Simulation summary

Task: estimate the r²SCAN+rVV10 result for the neutral point defect V_Zn in Sb2 Sn1 Zn1 in #122.
Answer: total magnetic moment change ΔM upon vacancy formation 0.00 μB

Q: What does r²SCAN give for the neutral point defect V_Al in Al2 Fe1 O4 in #141?
A: The total magnetic moment change ΔM upon vacancy formation is 0.00 μB.

Q: What does r²SCAN give for the neutral point defect V_N in C1 Hf1 N1 Ti1 in #160?
A: The total magnetic moment change ΔM upon vacancy formation is 0.00 μB.

Task: estimate the r²SCAN result for the neutral point defect V_Au in Au1 Ra1 Si3 Sr1 in #69.
Answer: total magnetic moment change ΔM upon vacancy formation 0.00 μB

Q: What does r²SCAN give for the neutral point defect V_O in Ga4 O7 Sr1 in #15?
A: The total magnetic moment change ΔM upon vacancy formation is 0.00 μB.

Task: estimate the r²SCAN result for the neutral point defect V_Cd in Al1 Cd1 K1 P2 in #10.
Answer: total magnetic moment change ΔM upon vacancy formation 0.00 μB

Task: estimate the r²SCAN result for a neutral Ga vacancy in Sr3Au4Ga4 in Immm.
Answer: total magnetic moment change ΔM upon vacancy formation 0.00 μB

Task: estimate the r²SCAN result for a neutral Fe vacancy in MnFe6Al in Cmmm.
Answer: total magnetic moment change ΔM upon vacancy formation -2.1 μB

Q: What does r²SCAN give for the neutral point defect V_S in bismuthinite (Bi2S3) in #62?
A: The total magnetic moment change ΔM upon vacancy formation is 0.00 μB.

Q: What does HSE give for a neutral O vacancy in KSbTeO6 in Imma?
A: The total magnetic moment change ΔM upon vacancy formation is 0.00 μB.

Q: What does r²SCAN give for the neutral point defect V_Gd in Gd1 H1 O1 in #62?
A: The total magnetic moment change ΔM upon vacancy formation is 6 μB.

Task: estimate the r²SCAN result for the neutral point defect V_Mg in Au2 Mg3 Sn1 in #164.
Answer: total magnetic moment change ΔM upon vacancy formation 0.00 μB